DFT results

[DFT-r2SCAN] Hf₃TaC₂As₂ (P3m1): permittivity at 633 nm (ε1) = 2.8, permittivity at 633 nm (ε2) = 18
[DFT-r2SCAN] Ti₂Rh₂Sn (P4/mbm): permittivity at 633 nm (ε1) = 6.1, permittivity at 633 nm (ε2) = 33
[DFT-r2SCAN] TaNb2C2 (Immm): permittivity at 633 nm (ε1) = 5.8, permittivity at 633 nm (ε2) = 22
[DFT-r2SCAN] La₂AgIn₈ (P4/mmm): permittivity at 633 nm (ε1) = -18, permittivity at 633 nm (ε2) = 24
[DFT-r2SCAN] LaRuSiN (P4/nmm): permittivity at 633 nm (ε1) = 7.7, permittivity at 633 nm (ε2) = 8.4
[DFT-r2SCAN] YCu₂Al (Fm3̄m): permittivity at 633 nm (ε1) = -0.90, permittivity at 633 nm (ε2) = 14
[DFT-r2SCAN] In₆Ga₃Sn (R32): permittivity at 633 nm (ε1) = -37, permittivity at 633 nm (ε2) = 25
[DFT-r2SCAN] ZnIn7 (Fm-3m): permittivity at 633 nm (ε1) = -44, permittivity at 633 nm (ε2) = 17
[DFT-r2SCAN] Mg₂RhSi₃ (P6₃/mmc): permittivity at 633 nm (ε1) = 16, permittivity at 633 nm (ε2) = 29
[DFT-r2SCAN] Hf₆FePt₂ (Amm2): permittivity at 633 nm (ε1) = -0.61, permittivity at 633 nm (ε2) = 19
[DFT-r2SCAN] PdCu2Au (P4/mmm): permittivity at 633 nm (ε1) = -9.6, permittivity at 633 nm (ε2) = 17
[DFT-r2SCAN] LaPtInGa₂ (P4/nmm): permittivity at 633 nm (ε1) = -3.7, permittivity at 633 nm (ε2) = 27